Simulation summary

Task: estimate the HSE06+D3 result for Xe (Fm$\bar{3}$m).
Answer: density 3.043 g/cm³, mean distance to the nearest neighbour 4.662 Å, lattice constant a 6.593 Å and mean distance from the Xe site to its 12 nearest neighbours 4.662 Å
In experiments on Xe (Fm-3m), a = 6.25 Å (solid, 88 K). In experiments on Xe (fcc, Fm-3m), the density is 3.78 g/cm³.

Q: What does r²SCAN+rVV10 give for Cl$_4$H$_4$LuN (C2/c)?
A: The electron mass (along b) is 3.6 m_e, the electron mass (at 3° from [10−1]) is 5.7 m_e and the electron mass (at 21° from [101]) is 15 m_e.

Task: estimate the WC result for Sr2ZnMoO6 (I4/m).
Answer: calculated smallest direct gap 2.566 eV

Task: estimate the HSE06+BSE result for Mg$_2$O$_6$TiZr (R3) (+3% biaxial strain in the (11-20) plane).
Answer: binding energy of the lowest direct exciton 1.139 eV, energy of the lowest bright exciton 4.391 eV, onset of strong absorption (10 per μm) 4.350 eV, reflectance at 589 nm 14.21 % and refractive index at 589 nm 2.210

Q: What does r2SCAN give for CoPd$_2$ (C2/m)?
A: The site moments (Co) is 2.26 μB.

Task: estimate the HSE12 result for Pb$_6$Se$_8$Si (F$\bar{4}$3m).
Answer: calculated band gap 2.70 eV

Task: estimate the r²SCAN + SOC result for Na2HgPdF6 (P1).
Answer: valence spin splitting 4 meV and conduction spin splitting 0.00 meV

Task: estimate the PBEsol result for MgZnO2 (R3m) (+1.2% biaxial strain in the (10-10) plane).
Answer: calculated band gap 1.55 eV
In the lab, Mg0.5Zn0.5O (alloy) shows a band gap of 4.5 eV (film, metastable solid solution).

Q: What does HSE06 give for La$_5$O$_{12}$V$_2$ (C2/m) (spins ferromagnetic)?
A: The largest spin moment on one atom is 0.426 μB.

Q: What does PBEsol give for Al$_2$TiW$_2$ (P4/mbm)?
A: The volume is 15.2 Å³ per atom.

Task: estimate the r²SCAN+D3(BJ) result for HfZr2STe5 (Cm) (-1% biaxial strain in the (001) plane).
Answer: density of states within about 0.2 eV of the Fermi level 0.177 states/eV per atom, energy relative to the unstrained cell 1.097 meV/atom and mean in-plane stress, positive in tension -0.539 GPa

Task: estimate the LDA result for Cu3SbTe4 (I-42m).
Answer: lowest optical phonon at the zone centre (negative if imaginary) 46.21 cm⁻¹